InAl$_{4}$NAs$_{4}$ (Imm2) by DFT (r2SCAN) → volumetric mass density 4.261 g/cm3, avg. NN distance r$_{NN}$ 2.258 Å, lattice parameter along the a axis 3.935 Å, cell parameter along the b axis 19.41 Å, lattice parameter c 5.475 Å, avg. NN distance (In) 2.321 Å
Rb2ScSbSe4 (R-3m) by vdW-DF3-opt2 → volumetric mass density 4.73 g/cm3, ΔE vs. competing phases 11 meV atom⁻¹
Ba$_{4}$O$_{3}$ (R$\bar{3}$m) by DFT (r2SCAN) → volumetric mass density 5.40 g/cm3, cohesive energy 4.70 eV atom⁻¹, density of states at the Fermi energy 0.402 per eV per atom
amorphous aluminum strontium silicon oxide (Al$_{0.69}$Sr$_{0.25}$Si$_{0.06}$O$_{1.405}$) by a learned potential → specific mass 3.261 g/cm3, atomic number density 73.000 atoms/nm³, coordination number averaged over all cations 4.851
a-Al$_{31.1}$Sr$_{7.3}$Si$_{4.7}$O$_{43.8}$N$_{13.1}$ by r²SCAN+rVV10 (remark: a learned potential made the glass) → gravimetric density 3.345 g/cm3, E-modulus 130.030 GPa, average number of nearest neighbors per cation 4.709, mean nearest-neighbour bond distance 2.022 Å, formation energy relative to the pure elements -2.761 eV atom⁻¹
amorphous Ni72P18Au10 by DFT (r2SCAN) (remark: a learned potential made the glass) → gravimetric density 9.673 g/cm3, CN_avg 11.7, mean nearest-neighbour bond distance 2.502 Å, formation energy relative to the pure elements -0.197 eV atom⁻¹
Fe$_{2}$WB$_{4}$ (Immm) by DFT (r2SCAN) → volumetric mass density 9.61 g/cm3, ΔE vs. competing phases 58 meV atom⁻¹, cohesive energy 6.25 eV atom⁻¹, density of states at the Fermi energy 0.30 per eV per atom
GaBiS$_{3}$ (P2$_{1}$/m) by r²SCAN+rVV10 → volumetric mass density 4.84 g/cm3, ΔE vs. competing phases 59 meV atom⁻¹, cohesive energy 3.54 eV atom⁻¹